Calculated properties

triclinic Rb2In2(Te4O10)(TeO3)2 (space group P-1)
functional: B3LYP
unit cell volume: 492.2 Å³
number of formula units Z: 1

CuAl2 (space group P-3m1)
functional: EAM (force field)
remark: doubtful: it relaxed to a cell whose proportions differ from the given one's by over 8%
unit cell volume (Z = 1): 45.46 Å³
volume per atom: 15.15 Å³

RbNaCdS2 (space group I-4m2)
functional: DFT-HSE06
cell volume V: 272.0 Å³
number of atoms in the cell: 10

AuAg4 (space group I4/mmm)
functional: DFT-r2SCAN
cell volume: 173.1 Å³
number of atoms in the cell: 10
volume per atom: 17.31 Å³

orthorhombic ordered Cs0.5Rb0.5AlBr0.5Cl2.5 (space group Imm2)
functional: PET-OMat-S+D3(BJ) (machine-learned potential)
conventional cell volume: 576.9 Å³
number of atoms in the cell: 20

Cu4Ge2TeSSe4 (space group Cm)
functional: DFT-r2SCAN
volume of the unit cell: 1047 Å³
number of formula units Z: 4

VCrGaC (space group P-3m1)
functional: DFT-PBEsol
unit cell volume: 89.33 Å³
number of atoms in the cell: 8
volume per atom: 11.17 Å³

monoclinic Ir2NiRu5Cu4 (space group Cm)
functional: DFT-PBEsol
unit-cell volume: 307.0 Å³
number of atoms in the cell: 24